Computed values

With r²SCAN, we obtain for monoclinic Ba2LaO6Ta (P2_1/c) a vibrational entropy (50 K) of 34 J/(mol K), a vibrational entropy (100 K) of 97 J/(mol K), a vibrational entropy (200 K) of 203 J/(mol K), a vibrational entropy (298 K) of 283 J/(mol K), a vibrational entropy (600 K) of 441 J/(mol K) and a vibrational entropy (1000 K) of 565 J/(mol K). Calculations on tetragonal Cu2Si2Y (I4/mmm) with r²SCAN yield an energy above hull of 0.0 meV/atom, a cohesive energy of 4.88 eV/atom, a states at Fermi level of 0.23 per eV per atom, an unenhanced Sommerfeld coefficient of 2.75 mJ/(mol K²) and a density of 5.80 g/cm³.